compound	symmetry	functional	result
Hf2CrNi	P4/mmm	DFT-r2SCAN	unscreened plasma energy of free electrons 4.56 eV; lowest plasmon 18.31 eV; sunlight absorbed by an opaque piece 43 %; daylight through a 10 nm film 28 %; width of hyperbolic range 0.00 eV; mean interband ε2 from 800 to 2500 nm 34
MnRh5S	P4/mmm	DFT-r2SCAN	unscreened plasma energy of free electrons 4.62 eV; lowest plasmon 21.74 eV; plasmonic quality −ε1/ε2 at 633 nm 0.21; sunlight absorbed by an opaque piece 33 %; daylight through a 10 nm film 18 %; width of hyperbolic range 0.00 eV
Ti2CrIr2AuAl2	P-4m2	DFT-r2SCAN	unscreened plasma energy of free electrons 3.08 eV; least unscreened plasma energy over polarisations 3.00 eV; lowest plasmon 18.84 eV; sunlight absorbed by an opaque piece 48 %; daylight through a 10 nm film 21 %; width of hyperbolic range 0.00 eV
EuKPd4	F-43m	DFT-r2SCAN	unscreened plasma energy of free electrons 3.06 eV; lowest plasmon 8.56 eV; plasmonic quality −ε1/ε2 at 633 nm 0.13; sunlight absorbed by an opaque piece 46 %; daylight through a 10 nm film 27 %; mean interband ε2 from 800 to 2500 nm 23
La4RhZn	F-43m	DFT-r2SCAN	unscreened plasma energy of free electrons 1.37 eV; lowest plasmon 10.44 eV; plasmonic quality −ε1/ε2 at 633 nm 0.63; sunlight absorbed by an opaque piece 34 %; daylight through a 10 nm film 25 %; mean interband ε2 from 800 to 2500 nm 61
AgGa2Zn5	I4/mmm	DFT-r2SCAN	unscreened plasma energy of free electrons 9.45 eV; least unscreened plasma energy over polarisations 8.11 eV; lowest plasmon 12.37 eV; plasmonic quality −ε1/ε2 at 633 nm 1.8; sunlight absorbed by an opaque piece 14 %; daylight through a 10 nm film 13 %
Al6AuLa	P4/mmm	DFT-r2SCAN	unscreened plasma energy of free electrons 3.49 eV; least unscreened plasma energy over polarisations 3.13 eV; lowest plasmon 13.60 eV; sunlight absorbed by an opaque piece 39 %; daylight through a 10 nm film 18 %; width of hyperbolic range 0.00 eV
AgNVZr2	P4/mmm	DFT-r2SCAN	unscreened plasma energy of free electrons 3.12 eV; least unscreened plasma energy over polarisations 2.53 eV; lowest plasmon 13.27 eV; sunlight absorbed by an opaque piece 47 %; daylight through a 10 nm film 20 %; width of hyperbolic range 0.00 eV
AlMnNiPd	I-4m2	DFT-r2SCAN	unscreened plasma energy of free electrons 6.76 eV; least unscreened plasma energy over polarisations 6.06 eV; lowest plasmon 15.99 eV; plasmonic quality −ε1/ε2 at 633 nm 0.17; sunlight absorbed by an opaque piece 38 %; daylight through a 10 nm film 35 %
Hf2RhZn	P4/mmm	DFT-r2SCAN	unscreened plasma energy of free electrons 4.32 eV; least unscreened plasma energy over polarisations 3.95 eV; lowest plasmon 15.93 eV; sunlight absorbed by an opaque piece 44 %; daylight through a 10 nm film 26 %; width of hyperbolic range 0.00 eV
NbS	Pnma	DFT-r2SCAN	unscreened plasma energy of free electrons 3.96 eV; least unscreened plasma energy over polarisations 3.19 eV; lowest plasmon 22.35 eV; sunlight absorbed by an opaque piece 46 %; daylight through a 10 nm film 23 %; width of hyperbolic range 0.00 eV
Sr2AgAu6Si	C2/m	DFT-r2SCAN	unscreened plasma energy of free electrons 4.04 eV; least unscreened plasma energy over polarisations 3.12 eV; plasmonic quality −ε1/ε2 at 633 nm 0.66; sunlight absorbed by an opaque piece 35 %; daylight through a 10 nm film 34 %; width of hyperbolic range 0.00 eV
ZrAu4In	Cmmm	DFT-r2SCAN	unscreened plasma energy of free electrons 4.05 eV; least unscreened plasma energy over polarisations 3.56 eV; lowest plasmon 11.54 eV; sunlight absorbed by an opaque piece 44 %; daylight through a 10 nm film 17 %; width of hyperbolic range 0.00 eV
Ag2Zn3	C2/m	DFT-r2SCAN	unscreened plasma energy of free electrons 8.23 eV; least unscreened plasma energy over polarisations 7.73 eV; lowest plasmon 9.50 eV; plasmonic quality −ε1/ε2 at 633 nm 0.84; sunlight absorbed by an opaque piece 22 %; daylight through a 10 nm film 23 %
AlIr3Sc4	P4/mmm	DFT-r2SCAN	unscreened plasma energy of free electrons 3.45 eV; least unscreened plasma energy over polarisations 2.78 eV; lowest plasmon 13.49 eV; plasmonic quality −ε1/ε2 at 633 nm 0.40; sunlight absorbed by an opaque piece 44 %; daylight through a 10 nm film 41 %
FeRu2V	Fm-3m	DFT-r2SCAN	unscreened plasma energy of free electrons 3.92 eV; lowest plasmon 9.97 eV; sunlight absorbed by an opaque piece 36 %; daylight through a 10 nm film 8 %; mean interband ε2 from 800 to 2500 nm 43
Au2BiIn2	Cmc2_1	DFT-r2SCAN	unscreened plasma energy of free electrons 4.94 eV; least unscreened plasma energy over polarisations 4.28 eV; lowest plasmon 11.02 eV; plasmonic quality −ε1/ε2 at 633 nm 0.93; sunlight absorbed by an opaque piece 22 %; daylight through a 10 nm film 15 %
CuLaSi3Y	Fmmm	DFT-r2SCAN	unscreened plasma energy of free electrons 2.91 eV; least unscreened plasma energy over polarisations 2.67 eV; lowest plasmon 14.68 eV; plasmonic quality −ε1/ε2 at 633 nm 0.05; sunlight absorbed by an opaque piece 49 %; daylight through a 10 nm film 29 %
LaO6PtSr2	Fm-3m	DFT-r2SCAN	unscreened plasma energy of free electrons 1.83 eV; lowest plasmon 0.89 eV; width of clear window above plasmon 0.78 eV; sunlight absorbed by an opaque piece 83 %; daylight through a 10 nm film 92 %; mean interband ε2 from 800 to 2500 nm 0.30
In2IrY	Cmcm	DFT-r2SCAN	unscreened plasma energy of free electrons 4.28 eV; least unscreened plasma energy over polarisations 3.81 eV; lowest plasmon 12.71 eV; sunlight absorbed by an opaque piece 45 %; daylight through a 10 nm film 26 %; width of hyperbolic range 0.00 eV
Sr3Rh4As4	Pmmm	DFT-r2SCAN	unscreened plasma energy of free electrons 3.16 eV; least unscreened plasma energy over polarisations 2.33 eV; lowest plasmon 14.32 eV; plasmonic quality −ε1/ε2 at 633 nm 0.05; sunlight absorbed by an opaque piece 46 %; daylight through a 10 nm film 33 %
MgMoSn4	I4/mcm	DFT-r2SCAN	unscreened plasma energy of free electrons 3.10 eV; least unscreened plasma energy over polarisations 2.63 eV; lowest plasmon 15.25 eV; sunlight absorbed by an opaque piece 48 %; daylight through a 10 nm film 19 %; width of hyperbolic range 0.00 eV
MgPdPt4As	P4/mmm	DFT-r2SCAN	unscreened plasma energy of free electrons 4.56 eV; least unscreened plasma energy over polarisations 4.43 eV; lowest plasmon 18.36 eV; sunlight absorbed by an opaque piece 37 %; daylight through a 10 nm film 13 %; width of hyperbolic range 0.00 eV
AsCa8P5	I-4	DFT-r2SCAN	unscreened plasma energy of free electrons 1.88 eV; lowest plasmon 1.44 eV; width of clear window above plasmon 0.00 eV; sunlight absorbed by an opaque piece 70 %; daylight through a 10 nm film 88 %; width of hyperbolic range 0.00 eV